Simulation summary

formula  space group  system  method  theoretical energy band gap [eV]  lab value
GaAl3SbAs3  P3m1  -  r²SCAN  0.34  -
RbKSeS  P3m1  in the CsKSeS lattice  LDA  0.68  -
Be2Hg3SSe4  I-4m2  -  HSE  0.65  -
barium ruthenium lead sulfide Ba2RuPbS6  P4/mmm  -  r²SCAN+SOC  0.00  -
CaPd4Si2  P42/mnm  -  r²SCAN  0.00  -
Rb2LaIO6  R-3m  -  r²SCAN  3.04  -
PtPdS4  C2/m  -  OFR2  0.60  -
SrGa2As2O7  R32  -  HSE  5.38  -
sodium lead lanthanum sulfide NaPb2LaS4  I4/mmm  -  HSE  1.37  -
CsIn3 intermetallic  I-4m2  -  HSE  0.24  -
platinum sulfide Pt3S2  Immm  -  r²SCAN+rVV10  0.00  -
titanium tungsten nitride TiWN3  Pnma  -  r²SCAN  0.00  -
scandium yttrium bismuth oxide Sc6YBiO12  R-3  -  r²SCAN  3.04  -
Ti2GaSb3  P-4m2  -  r²SCAN  0.00  -
K2ZrS4  Pbca  -  HSE  2.82  -
magnesium scandium bismuth oxide Mg2ScBiO6  R3  -  HSEsol  3.81  -
Ba2YWO6  P42/m  -  HSE  0.80  -
La2Fe9Al  Cmmm  -  r²SCAN  0.00  -
niobium platinum silicide NbPtSi  Pnma  (110) surface plane, film thickness 4.9 Å  EV93  0.00  -
Na2CrF8  C2/m  -  HSE  2.36  -
Ga2HfBr4Cl2  C2/m  -  HSE  3.54  -
scandium gallium aluminum phosphide ScGaAlP3  C222  -  r²SCAN  1.73  -
titanium tantalum oxide Ti2Ta2O9  C2/m  -  r²SCAN  3.58  -
rubidium thallium thorium bromide RbTlThBr6  P-31c  -  HSE  4.52  -
calcium zinc phosphide Ca3Zn2P4  C2/m  -  GW (G0W0 from HSE06)  0.50  -
barium strontium germanide BaSrGe  F-43m  -  r²SCAN  0.36  -
Nb3SI3Br4  P3m1  -  HSE  1.52  -
rock-salt HgSe  Fm-3m  -  r²SCAN  0.00  HgSe (F-43m): band gap = 0.0 eV (zero-gap material)
palladium platinum telluride PdPtTe  C2/m  -  r²SCAN+rVV10  0.00  -
magnesium tin arsenide MgSn2As2  R-3m  -  HSE  0.00  -
calcium cadmium chloride Ca2CdCl6  C2/m  -  HSE  5.37  -
lanthanum yttrium neptunium oxide LaYNpO6  P-31c  -  HSE  3.94  -